Simulation summary

tetragonal Y$_{3}$AgAl$_{2}$ (space group P4/mmm)
functional: DFT (r2SCAN)
Y 4d contribution to N(E$_{F}$) in states per eV per Y atom: 0.86
Ag 4d contribution to N(E$_{F}$) in states per eV per Ag atom: 0.093
Al 3p contribution to N(E$_{F}$) in states per eV per Al atom: 0.27

La2Pd5Cu5 (space group Pmmm)
functional: DFT (r2SCAN)
La 5d contribution to N(E$_{F}$) in states per eV per La atom: 0.48
La 4f contribution to N(E$_{F}$) in states per eV per La atom: 0.046
Pd 4d contribution to N(E$_{F}$) in states per eV per Pd atom: 0.11
Cu 3d contribution to N(E$_{F}$) in states per eV per Cu atom: 0.082

cubic HfV$_{4}$In (space group F$\bar{4}$3m)
functional: DFT (r2SCAN)
Hf 5d contribution to N(E$_{F}$) in states per eV per Hf atom: 0.89
V 3d contribution to N(E$_{F}$) in states per eV per V atom: 0.88
In 5s contribution to N(E$_{F}$) in states per eV per In atom: 0.016
In 5p contribution to N(E$_{F}$) in states per eV per In atom: 0.20

tetragonal Nb$_{5}$Si$_{2}$Sb (space group I4/mcm)
functional: DFT (r2SCAN)
Nb 4d contribution to N(E$_{F}$) in states per eV per Nb atom: 0.70
Si 3p contribution to N(E$_{F}$) in states per eV per Si atom: 0.082
Sb 5s contribution to N(E$_{F}$) in states per eV per Sb atom: 0.010
Sb 5p contribution to N(E$_{F}$) in states per eV per Sb atom: 0.069

rhombohedral CrTi$_{3}$Te$_{8}$ (space group R$\bar{3}$m)
functional: r2SCAN+rVV10
Cr 3d contribution to N(E$_{F}$) in states per eV per Cr atom: 0.16
Ti 3d contribution to N(E$_{F}$) in states per eV per Ti atom: 0.41
Te 5s contribution to N(E$_{F}$) in states per eV per Te atom: 0.003
Te 5p contribution to N(E$_{F}$) in states per eV per Te atom: 0.24

monoclinic Sc$_{5}$Cu$_{2}$Ga$_{5}$ (space group C2/m)
functional: DFT (r2SCAN)
Sc 3d contribution to N(E$_{F}$) in states per eV per Sc atom: 0.62
Cu 3d contribution to N(E$_{F}$) in states per eV per Cu atom: 0.095
Ga 4s contribution to N(E$_{F}$) in states per eV per Ga atom: 0.016
Ga 4p contribution to N(E$_{F}$) in states per eV per Ga atom: 0.29

orthorhombic TiTa$_{6}$W$_{5}$ (space group Immm)
functional: DFT (r2SCAN)
Ti 3d contribution to N(E$_{F}$) in states per eV per Ti atom: 1.68
Ta 5d contribution to N(E$_{F}$) in states per eV per Ta atom: 0.59
W 5d contribution to N(E$_{F}$) in states per eV per W atom: 0.58

hexagonal Ni$_{5}$Pt (space group P$\bar{6}$2m)
functional: DFT (r2SCAN)
Ni 3d contribution to N(E$_{F}$) in states per eV per Ni atom: 1.39
Pt 5d contribution to N(E$_{F}$) in states per eV per Pt atom: 0.81

monoclinic La$_{2}$Mg$_{3}$Ga$_{2}$ (space group C2/m)
functional: DFT (r2SCAN)
La 5d contribution to N(E$_{F}$) in states per eV per La atom: 1.03
La 4f contribution to N(E$_{F}$) in states per eV per La atom: 0.074
Ga 4s contribution to N(E$_{F}$) in states per eV per Ga atom: 0.033
Ga 4p contribution to N(E$_{F}$) in states per eV per Ga atom: 0.33

tetragonal Hf$_{2}$FePt$_{9}$ (space group P4/mmm)
functional: DFT (r2SCAN)
Hf 5d contribution to N(E$_{F}$) in states per eV per Hf atom: 0.063
Fe 3d contribution to N(E$_{F}$) in states per eV per Fe atom: 0.27
Pt 5d contribution to N(E$_{F}$) in states per eV per Pt atom: 0.38

orthorhombic BaAu$_{2}$Ga (space group Pnma)
functional: DFT (r2SCAN)
Ba 5d contribution to N(E$_{F}$) in states per eV per Ba atom: 0.32
Au 5d contribution to N(E$_{F}$) in states per eV per Au atom: 0.046
Ga 4s contribution to N(E$_{F}$) in states per eV per Ga atom: 0.035
Ga 4p contribution to N(E$_{F}$) in states per eV per Ga atom: 0.40

hexagonal Pd$_{6}$Ge$_{2}$S (space group P$\bar{6}$2m)
functional: DFT (r2SCAN)
Pd 4d contribution to N(E$_{F}$) in states per eV per Pd atom: 0.24
Ge 4s contribution to N(E$_{F}$) in states per eV per Ge atom: 0.079
Ge 4p contribution to N(E$_{F}$) in states per eV per Ge atom: 0.30
S 3p contribution to N(E$_{F}$) in states per eV per S atom: 0.44

rhombohedral Ti$_{8}$CN$_{4}$ (space group R$\bar{3}$m)
functional: DFT (r2SCAN)
Ti 3d contribution to N(E$_{F}$) in states per eV per Ti atom: 0.78
C 2p contribution to N(E$_{F}$) in states per eV per C atom: 0.058
N 2p contribution to N(E$_{F}$) in states per eV per N atom: 0.060

tetragonal BaAg$_{4}$Sb$_{2}$ (space group P4$_{2}$/mnm)
functional: DFT (r2SCAN)
Ba 5d contribution to N(E$_{F}$) in states per eV per Ba atom: 0.16
Ag 4d contribution to N(E$_{F}$) in states per eV per Ag atom: 0.046
Sb 5s contribution to N(E$_{F}$) in states per eV per Sb atom: 0.029
Sb 5p contribution to N(E$_{F}$) in states per eV per Sb atom: 0.39

monoclinic Sr$_{2}$CaBiO$_{6}$ (space group P2$_{1}$/c)
functional: DFT (r2SCAN)
Sr 4d contribution to N(E$_{F}$) in states per eV per Sr atom: 0.040
Ca 3d contribution to N(E$_{F}$) in states per eV per Ca atom: 0.033
Bi 6s contribution to N(E$_{F}$) in states per eV per Bi atom: 0.001
Bi 6p contribution to N(E$_{F}$) in states per eV per Bi atom: 0.005
O 2p contribution to N(E$_{F}$) in states per eV per O atom: 0.76

orthorhombic Hf$_{2}$Co$_{3}$Si$_{5}$ (space group Cmc2$_{1}$)
functional: DFT (r2SCAN)
Hf 5d contribution to N(E$_{F}$) in states per eV per Hf atom: 0.40
Co 3d contribution to N(E$_{F}$) in states per eV per Co atom: 0.33
Si 3p contribution to N(E$_{F}$) in states per eV per Si atom: 0.12

hexagonal Zr$_{4}$SnSbN$_{2}$ (space group P$\bar{6}$m2)
functional: DFT (r2SCAN)
Zr 4d contribution to N(E$_{F}$) in states per eV per Zr atom: 0.82
Sn 5s contribution to N(E$_{F}$) in states per eV per Sn atom: 0.030
Sn 5p contribution to N(E$_{F}$) in states per eV per Sn atom: 0.25
Sb 5s contribution to N(E$_{F}$) in states per eV per Sb atom: 0.015
Sb 5p contribution to N(E$_{F}$) in states per eV per Sb atom: 0.23
N 2p contribution to N(E$_{F}$) in states per eV per N atom: 0.077

tetragonal Hf$_{3}$FePd$_{12}$ (space group P4/mmm)
functional: DFT (r2SCAN)
Hf 5d contribution to N(E$_{F}$) in states per eV per Hf atom: 0.11
Fe 3d contribution to N(E$_{F}$) in states per eV per Fe atom: 0.35
Pd 4d contribution to N(E$_{F}$) in states per eV per Pd atom: 0.023

trigonal Ti$_{3}$SnCN (space group P$\bar{3}$m1)
functional: DFT (r2SCAN)
Ti 3d contribution to N(E$_{F}$) in states per eV per Ti atom: 0.76
Sn 5s contribution to N(E$_{F}$) in states per eV per Sn atom: 0.020
Sn 5p contribution to N(E$_{F}$) in states per eV per Sn atom: 0.16
C 2p contribution to N(E$_{F}$) in states per eV per C atom: 0.037
N 2p contribution to N(E$_{F}$) in states per eV per N atom: 0.17

monoclinic Ag$_{6}$Te$_{2}$Se (space group C2/m)
functional: DFT (r2SCAN)
Ag 4d contribution to N(E$_{F}$) in states per eV per Ag atom: 0.003
Te 5s contribution to N(E$_{F}$) in states per eV per Te atom: 0.00
Te 5p contribution to N(E$_{F}$) in states per eV per Te atom: 0.017
Se 4p contribution to N(E$_{F}$) in states per eV per Se atom: 0.020

Ni2CuZn4 (space group I4/mmm)
functional: DFT (r2SCAN)
Ni 3d contribution to N(E$_{F}$) in states per eV per Ni atom: 0.46
Cu 3d contribution to N(E$_{F}$) in states per eV per Cu atom: 0.066
Zn 3d contribution to N(E$_{F}$) in states per eV per Zn atom: 0.008

cubic V$_{3}$Zn$_{3}$N (space group Fd$\bar{3}$m)
functional: DFT (r2SCAN)
V 3d contribution to N(E$_{F}$) in states per eV per V atom: 1.29
Zn 3d contribution to N(E$_{F}$) in states per eV per Zn atom: 0.018
N 2p contribution to N(E$_{F}$) in states per eV per N atom: 0.084

tetragonal ordered Zr$_{0.5}$Ti$_{0.5}$In$_{0.5}$Al$_{0.5}$ (space group P4mm)
functional: DFT (r2SCAN)
Zr 4d contribution to N(E$_{F}$) in states per eV per Zr atom: 0.93
Ti 3d contribution to N(E$_{F}$) in states per eV per Ti atom: 1.34
In 5s contribution to N(E$_{F}$) in states per eV per In atom: 0.016
In 5p contribution to N(E$_{F}$) in states per eV per In atom: 0.23
Al 3p contribution to N(E$_{F}$) in states per eV per Al atom: 0.16

orthorhombic WCo$_{2}$Rh (space group Cmcm)
functional: DFT (r2SCAN)
W 5d contribution to N(E$_{F}$) in states per eV per W atom: 0.35
Co 3d contribution to N(E$_{F}$) in states per eV per Co atom: 0.51
Rh 4d contribution to N(E$_{F}$) in states per eV per Rh atom: 0.34